Calculated properties

Experiment gives Ni2Y3 (P41212) a density of 5.52 g/cm³ (X-ray density, X-ray diffraction). Calculations on orthorhombic Ni2Y3 in Cmmm, #65 with DFT (r2SCAN) yield an energy above hull of 32 meV/atom, a cohesive energy of 4.61 eV/atom, a states at Fermi level of 0.82 per eV per atom, an unenhanced Sommerfeld coefficient of 9.65 mJ/(mol K²) and a density of 5.57 g/cm³.
With r2SCAN+rVV10, we obtain for WMo3Te2S6 in P-6m2 an energy above hull of 63 meV/atom, a cohesive energy of 4.89 eV/atom, a states at Fermi level of 0.06 per eV per atom, an unenhanced Sommerfeld coefficient of 1.8 mJ/(mol K²), a density of 6.45 g/cm³ and a formation energy with spin-orbit coupling of -0.729 eV/atom.
With DFT (r2SCAN), we obtain for tetragonal In5RhLu in P4/mmm, #123 an energy above hull of 0.0 meV/atom, a cohesive energy of 3.58 eV/atom, a states at Fermi level of 0.31 per eV per atom, an unenhanced Sommerfeld coefficient of 5.04 mJ/(mol K²) and a density of 9.05 g/cm³.
Calculations on tetragonal Ni2MgP2 in I4/mmm, #139 with DFT (r2SCAN) yield an energy above hull of 22 meV/atom, a cohesive energy of 4.15 eV/atom, a states at Fermi level of 0.41 per eV per atom, an unenhanced Sommerfeld coefficient of 4.80 mJ/(mol K²) and a density of 5.16 g/cm³.
With DFT (r2SCAN), we obtain for tetragonal Zn4Cu2Sr in I4/mmm, #139 an energy above hull of 104 meV/atom, a cohesive energy of 2.32 eV/atom, a states at Fermi level of 0.30 per eV per atom, an unenhanced Sommerfeld coefficient of 4.90 mJ/(mol K²) and a density of 6.99 g/cm³.
Calculations on NbRu2P12 in C2/c with DFT (r2SCAN) yield an energy above hull of 23 meV/atom, a cohesive energy of 4.46 eV/atom, a states at Fermi level of 0.22 per eV per atom, an unenhanced Sommerfeld coefficient of 7.8 mJ/(mol K²) and a density of 4.73 g/cm³.
Calculations on PdV2S5 in C2/m with DFT (r2SCAN) yield an energy above hull of 74 meV/atom, a cohesive energy of 4.36 eV/atom, a states at Fermi level of 0.19 per eV per atom, an unenhanced Sommerfeld coefficient of 3.60 mJ/(mol K²) and a density of 4.35 g/cm³.
Calculations on orthorhombic SnGa2Ir in Cmcm, #63 with DFT (r2SCAN) yield an energy above hull of 115 meV/atom, a cohesive energy of 4.28 eV/atom, a states at Fermi level of 0.29 per eV per atom, an unenhanced Sommerfeld coefficient of 2.68 mJ/(mol K²), a density of 10.55 g/cm³ and a formation energy with spin-orbit coupling of -0.248 eV/atom.
Calculations on monoclinic Al3Au2MgCa2 in Cm, #8 with DFT (r2SCAN) yield an energy above hull of 10 meV/atom, a cohesive energy of 3.53 eV/atom, a states at Fermi level of 0.38 per eV per atom, an unenhanced Sommerfeld coefficient of 7.12 mJ/(mol K²), a density of 5.72 g/cm³ and a formation energy with spin-orbit coupling of -0.622 eV/atom.
With DFT (r2SCAN), we obtain for Y6TeSe3S2 in C2/m an energy above hull of 55 meV/atom, a cohesive energy of 5.36 eV/atom, a states at Fermi level of 0.45 per eV per atom, an unenhanced Sommerfeld coefficient of 12.6 mJ/(mol K²), a density of 5.56 g/cm³ and a formation energy with spin-orbit coupling of -1.984 eV/atom.
With DFT (r2SCAN), we obtain for rhombohedral AlCr2V2 in R-3m, #166 an energy above hull of 82 meV/atom, a cohesive energy of 4.09 eV/atom, a states at Fermi level of 1.00 per eV per atom, an unenhanced Sommerfeld coefficient of 11.80 mJ/(mol K²) and a density of 5.73 g/cm³.
With DFT (r2SCAN), we obtain for Y4Ga2O in P21/m an energy above hull of 60 meV/atom, a cohesive energy of 4.90 eV/atom, a states at Fermi level of 0.33 per eV per atom, an unenhanced Sommerfeld coefficient of 5.46 mJ/(mol K²) and a density of 4.97 g/cm³.
Calculations on orthorhombic Pt3PdMo2 in Pmm2, #25 with DFT (r2SCAN) yield an energy above hull of 0.0 meV/atom, a cohesive energy of 5.72 eV/atom, a states at Fermi level of 0.62 per eV per atom, an unenhanced Sommerfeld coefficient of 8.76 mJ/(mol K²), a density of 16.27 g/cm³ and a formation energy with spin-orbit coupling of -0.312 eV/atom.
With DFT (r2SCAN), we obtain for tetragonal Ga2Sr3 in P4/mbm, #127 an energy above hull of 57 meV/atom, a cohesive energy of 2.57 eV/atom, a states at Fermi level of 0.78 per eV per atom, an unenhanced Sommerfeld coefficient of 9.20 mJ/(mol K²) and a density of 3.86 g/cm³.
With DFT (r2SCAN), we obtain for orthorhombic Zn3Cu2La3 in Cmcm, #63 an energy above hull of 15 meV/atom, a cohesive energy of 3.29 eV/atom, a states at Fermi level of 0.71 per eV per atom, an unenhanced Sommerfeld coefficient of 13.44 mJ/(mol K²) and a density of 6.90 g/cm³.
With r2SCAN+rVV10, we obtain for monoclinic ordered MoTe0.5Se1.5 in Pm, #6 an energy above hull of 73 meV/atom, a cohesive energy of 4.34 eV/atom, a states at Fermi level of 0.12 per eV per atom, an unenhanced Sommerfeld coefficient of 0.87 mJ/(mol K²), a density of 6.82 g/cm³ and a formation energy with spin-orbit coupling of -0.568 eV/atom.
Calculations on orthorhombic Fe5Sb4 in Imm2, #44 with DFT (r2SCAN) yield an energy above hull of 113 meV/atom, a cohesive energy of 3.61 eV/atom, a states at Fermi level of 0.35 per eV per atom, an unenhanced Sommerfeld coefficient of 7.29 mJ/(mol K²), a density of 8.13 g/cm³ and a formation energy with spin-orbit coupling of 0.116 eV/atom.
Calculations on Sc4FeGe8 in Pmm2 with DFT (r2SCAN) yield an energy above hull of 77 meV/atom, a cohesive energy of 4.47 eV/atom, a states at Fermi level of 0.35 per eV per atom, an unenhanced Sommerfeld coefficient of 10.5 mJ/(mol K²) and a density of 5.82 g/cm³.
With DFT (r2SCAN), we obtain for Yb3OSF5 in Pm an energy above hull of 42 meV/atom, a cohesive energy of 5.30 eV/atom, a states at Fermi level of 0.23 per eV per atom, an unenhanced Sommerfeld coefficient of 5.5 mJ/(mol K²) and a density of 8.20 g/cm³.
Calculations on tetragonal AlPd9Mn2 in P4/mmm, #123 with DFT (r2SCAN) yield an energy above hull of 17 meV/atom, a cohesive energy of 4.36 eV/atom, a states at Fermi level of 0.78 per eV per atom, an unenhanced Sommerfeld coefficient of 22.0 mJ/(mol K²) and a density of 10.29 g/cm³.
With DFT (r2SCAN), we obtain for Sc4As2PSe in P2/m an energy above hull of 14 meV/atom, a cohesive energy of 5.19 eV/atom, a states at Fermi level of 0.23 per eV per atom, an unenhanced Sommerfeld coefficient of 4.40 mJ/(mol K²) and a density of 4.56 g/cm³.
With DFT (r2SCAN), we obtain for hexagonal Os3Re in P63/mmc, #194 an energy above hull of 0.0 meV/atom, a cohesive energy of 8.07 eV/atom, a states at Fermi level of 0.55 per eV per atom, an unenhanced Sommerfeld coefficient of 5.16 mJ/(mol K²), a density of 22.2 g/cm³ and a formation energy with spin-orbit coupling of -0.091 eV/atom.
With DFT (r2SCAN), we obtain for orthorhombic Cu3IrLa4 in Pmm2, #25 an energy above hull of 42 meV/atom, a cohesive energy of 4.65 eV/atom, a states at Fermi level of 0.80 per eV per atom, an unenhanced Sommerfeld coefficient of 15.12 mJ/(mol K²), a density of 7.84 g/cm³ and a formation energy with spin-orbit coupling of -0.328 eV/atom.
With DFT (r2SCAN), we obtain for tetragonal InCu2LaGe in P4/nmm, #129 an energy above hull of 0.0 meV/atom, a cohesive energy of 4.14 eV/atom, a states at Fermi level of 0.38 per eV per atom, an unenhanced Sommerfeld coefficient of 4.40 mJ/(mol K²) and a density of 7.70 g/cm³.